According to r2SCAN+rVV10, Rb2CaThS4 [P2/m] has a hole eff. mass (17° from [101]) of 0.95 m_e, a hole mass along the b-axis of 1.5 m_e and a hole eff. mass (11° from [101̄]) of 3.2 m_e.
At the r²SCAN level, rhombohedral Y₂Mn₅Co₁₂ [R3̄m] shows a total magnetic moment per atom of 1.90 μB per atom.
At the HSE level, monoclinic Ni₇Zn₃ [C2/m] (ferromagnetic configuration) (remark: doubtful: it includes the strain energy of another functional's geometry) shows a formation energy per atom of -0.14 eV/atom.
At the r2SCAN+rVV10 level, the NbAs₂(001) [C2/m]/NiSb₂(101) [Pnnm] interface shows a work of separation W_sep of 1.87 J/m², a shortest interatomic distance across the interface of 2.69 angstrom and a Φ(NbAs₂) − Φ(NiSb₂) of -0.733 eV.
At the r²SCAN level, NiAsO4 [I41md] shows an a-axis length of 6.234 angstrom, a c of 5.712 angstrom, a ρ_calc of 5.913 g cm⁻³, a mean distance to the closest neighbouring atom of 1.819 angstrom and an average bond length from As to its 6 closest atoms of 1.852 angstrom.
According to r²SCAN, tetragonal Ba₂Zn₄In₃Al [P4̄m2] has a ρλ along the worst axis of 22.8 ×10⁻¹⁶ Ω m².
According to a fit to the RPA's screening (on r2SCAN's bands), orthorhombic SrB₄S₇ [Pmn2₁] has a range-separation parameter μ of 1.35 Å⁻¹.
At the r²SCAN level, monoclinic AgPd₂AuO₄ [P2/m] shows a modulus of rigidity of 39.3 GPa, a Young's modulus (Y) of 108 GPa, a Poisson's coefficient ν of 0.38, a ρ_calc of 9.15 g cm⁻³, a bulk modulus of 137 GPa and an AU of 1.7.